Calculated properties

We ran PET-OMat-S (machine-learned potential) on HfVO<sub>4</sub> (space group P-42<sub>1</sub>m, tetragonal) and found that its conventional cell volume is 137.9 Å³, its number of formula units Z is 2 and its volume per atom is 11.49 Å³.

We ran DFT-r2SCAN on Mn<sub>3</sub>ZnC<sub>2</sub> (space group P6<sub>3</sub>/mmc, hexagonal) and found that its conventional cell volume (12 atoms) is 125.6 Å³ and its volume per atom is 10.47 Å³.

When NaZn<sub>2</sub> (space group P6/mmm, hexagonal) is calculated with PET-OMAD-S (machine-learned potential), the conventional cell volume is 53.58 Å³ and the number of formula units Z is 1.

When GeAsTe<sub>3</sub> (space group P2<sub>1</sub>/m, monoclinic) is calculated with r²SCAN+rVV10, the conventional cell volume (Z = 2) is 287.4 Å³.

We ran DFT-r2SCAN on Cd<sub>2</sub>Mg<sub>2</sub>S<sub>3</sub>Te (space group R3m, rhombohedral) and found that its conventional cell volume (hexagonal axes) is 629.7 Å³, its number of formula units Z is 3 and its volume per atom is 26.24 Å³.

We ran r²SCANh on AgCl₅Cs₂FTl (space group I4mm) and found that its conventional cell volume is 559.3 Å³, its number of atoms in the cell is 20 and its volume per atom is 27.96 Å³.

When Cr4Rh3Pt (space group Pmma) is calculated with DFT-r2SCAN, the conventional cell volume (Z = 2) is 220.6 Å³ and the volume per atom is 13.79 Å³.

When WTi<sub>3</sub>C<sub>4</sub> (space group P-6m2, hexagonal) is calculated with AM05, the conventional cell volume is 83.82 Å³, the number of formula units Z is 1 and the volume per atom is 10.48 Å³.

We ran DFT-PBEsol on RuRhAl<sub>2</sub> (space group Fm-3m, cubic) and found that its conventional cell volume (Z = 4) is 209.6 Å³.

When cubic perovskite SrHfO<sub>3</sub> is calculated with DFT-PBEsol, the conventional cell volume is 69.21 Å³ and the number of formula units Z is 1.

We ran MACE-MPA-0 (machine-learned potential) on CdPb<sub>3</sub>S<sub>4</sub> (space group Pm-3m, cubic) and found that its conventional cell volume (Z = 1) is 206.3 Å³.

We ran DFT-r2SCAN on NbPd<sub>2</sub> (space group Fmmm, orthorhombic) and found that its conventional cell volume (12 atoms) is 190.8 Å³ and its volume per atom is 15.90 Å³.